First-principles data

Formula	Space group	Functional	Remark	Result
rhombohedral Y2Mn3Cu	R-3m	r2SCAN+rVV10	-	maximum local magnetic moment 3.79 μB; saturation magnetisation μ_0M_s 0.00 T; magnitude of the spin polarization at the Fermi level 0.0 %; energy advantage of parallel spin alignment over the best alternative arrangement -120 meV per magnetic atom
hexagonal TlVBr3	P63/mmc	r2SCAN+rVV10	-	maximum local magnetic moment 2.46 μB; saturation magnetisation μ_0M_s 0.00 T; energy advantage of parallel spin alignment over the best alternative arrangement -133 meV per magnetic atom
tetragonal Mn2Pd	I4/mmm	DFT-PBE	-	maximum local magnetic moment 3.35 μB; saturation magnetisation μ_0M_s 0.00 T; magnitude of the spin polarization at the Fermi level 0.0 %; energy advantage of parallel spin alignment over the best alternative arrangement -308 meV per magnetic atom
orthorhombic CaFeMo2O8	Immm	r2SCAN+U	the magnetic order is undecided	maximum local magnetic moment 3.36 μB; saturation magnetisation μ_0M_s 0.19 T; energy advantage of parallel spin alignment over the best alternative arrangement 0.0 meV per magnetic atom
triclinic Ba2Cr3NiAs4	P-1	DFT (r2SCAN)	-	maximum local magnetic moment 3.25 μB; saturation magnetisation μ_0M_s 0.52 T; magnitude of the spin polarization at the Fermi level 100 %; energy advantage of parallel spin alignment over the best alternative arrangement 22 meV per magnetic atom
Hf2Fe3Zn	P63/mmc	DFT (r2SCAN)	-	maximum local magnetic moment 2.37 μB; saturation magnetisation μ_0M_s 0.00 T; magnitude of the spin polarization at the Fermi level 0.0 %; energy advantage of parallel spin alignment over the best alternative arrangement -37.2 meV per magnetic atom
Ba3SrTi2Re2O12	P63/mmc	DFT (r2SCAN)	-	maximum local magnetic moment 1.01 μB; saturation magnetisation μ_0M_s 0.00 T; energy advantage of parallel spin alignment over the best alternative arrangement -64 meV per magnetic atom
tetragonal BaTbCuO2(BO3)	P4bm	DFT (r2SCAN)	4f moments left out	maximum local magnetic moment 0.51 μB; saturation magnetisation μ_0M_s 0.00 T; energy advantage of parallel spin alignment over the best alternative arrangement -77 meV per magnetic atom
Ti2CuSb3	P-4m2	DFT (r2SCAN)	the magnetic order is undecided	maximum local magnetic moment 0.18 μB; saturation magnetisation μ_0M_s 0.05 T; magnitude of the spin polarization at the Fermi level 14 %
cubic KCo2F6	F-43m	r2SCAN+U	-	maximum local magnetic moment 3.11 μB; saturation magnetisation μ_0M_s 0.09 T; energy advantage of parallel spin alignment over the best alternative arrangement -111 meV per magnetic atom
tetragonal Co3Ni	I4/mmm	DFT (r2SCAN)	-	maximum local magnetic moment 2.01 μB; saturation magnetisation μ_0M_s 1.70 T; magnitude of the spin polarization at the Fermi level 61 %; energy advantage of parallel spin alignment over the best alternative arrangement 168 meV per magnetic atom
rhombohedral CeSc4Al5	R-3m	DFT (r2SCAN)	-	maximum local magnetic moment 0.82 μB; saturation magnetisation μ_0M_s 0.00 T; magnitude of the spin polarization at the Fermi level 0.0 %; energy advantage of parallel spin alignment over the best alternative arrangement -6 meV per magnetic atom
tetragonal K2Mn3CuP3	P4/nmm	DFT (r2SCAN)	-	maximum local magnetic moment 3.83 μB; saturation magnetisation μ_0M_s 0.00 T
monoclinic Hg2FeWO6	C2/m	r2SCAN+U	-	maximum local magnetic moment 3.73 μB; saturation magnetisation μ_0M_s 0.00 T; energy advantage of parallel spin alignment over the best alternative arrangement -6.9 meV per magnetic atom
hexagonal Lu5Bi3	P63/mcm	DFT (r2SCAN)	-	maximum local magnetic moment 0.19 μB; saturation magnetisation μ_0M_s 0.05 T; magnitude of the spin polarization at the Fermi level 2 %; energy advantage of parallel spin alignment over the best alternative arrangement 2 meV per magnetic atom
Ca2As	Pnma	DFT-PBE	-	maximum local magnetic moment 0.18 μB; saturation magnetisation μ_0M_s 0.14 T; magnitude of the spin polarization at the Fermi level 58 %; energy advantage of parallel spin alignment over the best alternative arrangement 37 meV per magnetic atom